First-principles data

When Cl hopping between interstitial positions in bixbyite yttrium oxide (singly positive) is calculated with RPA+ on HSE06's orbitals (remark: this method missed its lab check), the migration energy for three-dimensional diffusion is 1.74 eV.